First-principles data

## Sr4Hf3SnO12 (space group P-1), (100) slab, terminated by 2 O over O and Sr2HfSn, from the bulk band edges
HSE06 hybrid DFT results
surface electron affinity: 1.3 eV